At the r²SCAN level, Lu<sub>4</sub>B<sub>3</sub>C<sub>4</sub> (P-1, #2) shows an energy above hull (E<sub>hull</sub>) of 0.0 meV per atom, a cohesion energy of 6.68 eV/atom, a D(E<sub>F</sub>) of 0.16 per eV per atom, a band value of the electronic specific heat coefficient of 4.2 mJ/(mol K²) and a volumetric mass density of 9.40 g cm⁻³.
At the r²SCAN level, Ta<sub>4</sub>RhC<sub>2</sub> (Cmcm, #63) shows an energy above hull (E<sub>hull</sub>) of 74 meV per atom, a cohesion energy of 8.12 eV/atom, a D(E<sub>F</sub>) of 0.46 per eV per atom, a band value of the electronic specific heat coefficient of 7.56 mJ/(mol K²), a volumetric mass density of 14.64 g cm⁻³ and an E<sub>form</sub> (SOC) of -0.621 eV/atom.
According to r²SCAN, Ba<sub>4</sub>Pd<sub>3</sub>Pt (Pmm2, #25) has an energy above hull (E<sub>hull</sub>) of 14 meV per atom, a cohesion energy of 3.92 eV/atom, a D(E<sub>F</sub>) of 0.12 per eV per atom, a band value of the electronic specific heat coefficient of 2.24 mJ/(mol K²), a volumetric mass density of 7.28 g cm⁻³ and an E<sub>form</sub> (SOC) of -0.632 eV/atom.
According to r²SCAN, BaSr2Re2O9 (R-3m) has an energy above hull (E<sub>hull</sub>) of 34 meV per atom, a cohesion energy of 5.79 eV/atom, a D(E<sub>F</sub>) of 0.34 per eV per atom, a band value of the electronic specific heat coefficient of 11.2 mJ/(mol K²), a volumetric mass density of 7.55 g cm⁻³ and an E<sub>form</sub> (SOC) of -2.478 eV/atom.